Computed values

r²SCAN+rVV10 predicts that CsSc16Te20 (space group C2/m) has a Wulff shape elongation of 1.07, a flatness of the equilibrium crystal shape of 1.2, an area fraction of the dominant facet family in the Wulff shape of 33 %, a weighted surface energy of the Wulff shape of 0.65 J m⁻², an E_f of a 5 nm nanoparticle of -1.284 eV per atom and a particle sphericity from the Wulff construction of 0.90.

DFT (r2SCAN) gives Si₂Ta₃ (space group P4/mbm, no. 127) a Wulff shape elongation of 1, a flatness of the equilibrium crystal shape of 1.05, a weighted surface energy of the Wulff shape of 2.218 J m⁻², an E_f of a 5 nm nanoparticle of -0.335 eV per atom and a particle sphericity from the Wulff construction of 0.95.

DFT (r2SCAN) gives ordered Zr₀.₅Ti₀.₅Si (space group Pmn2₁, no. 31) a Wulff shape elongation of 1.15, a flatness of the equilibrium crystal shape of 1.03, an area fraction of the dominant facet family in the Wulff shape of 35.8 %, a weighted surface energy of the Wulff shape of 1.78 J m⁻², an E_f of a 5 nm nanoparticle of -0.633 eV per atom and a particle sphericity from the Wulff construction of 0.92.